DFT results

r2SCAN+rVV10 run on cubic CoGa(110)/orthorhombic VB(010) junction finished: interface separation energy = 4.36 J/m², minimum distance across the interface d_min = 2.09 angstrom, ΔΦ (CoGa relative to VB) = 1.04 eV
DD-RSH-CAM run on PbTi3O7 in P21/m, interstitial H finished: trap level Et − Ev (1+/0) = 3.24 eV, trap level Et − Ev (0/1-) = 3.75 eV
r2SCAN+rVV10 with HSE06 band edges run on monoclinic V2O5(001)/hexagonal CdSe(10-10) heterointerface finished: VBO (V2O5 − CdSe) = -2.31 eV, CBO (V2O5 − CdSe) = -0.93 eV
r²SCAN run on Ta3W2Mo3 in Pmmm, +1% biaxial strain in the (001) plane finished: maximum first-shell Mo–neighbour separation r_max = 2.804 angstrom, εzz (z normal to the (001) plane) = -0.749 %
HSE06 run on Cs2Rb3PuO6 in C2/m finished: calculated VBM–CBM gap = 3.39 eV
r²SCAN run on Mg2Rh4GaGe in P4/mmm finished: CIELAB lightness L* = 76, CIELAB a* = -1, CIELAB yellow-blue coordinate b* = 2, CIELAB chroma C* = 3
PBEsol run on NbZn2Sn in P4/mmm finished: atomic volume = 16.6 Å³/atom
r²SCAN run on ScZrAl2 in Amm2 finished: Vzz at the Sc nucleus = -2.85 ×10²¹ V/m², quadrupole asymmetry parameter for scandium = 0.37, magnitude of e²qQ/h at the Sc site = 15.2 MHz, highest NQR transition frequency for Sc = 3.21 MHz, Vzz at the Zr nucleus = -5.57 ×10²¹ V/m², quadrupole asymmetry parameter for zirconium = 0.93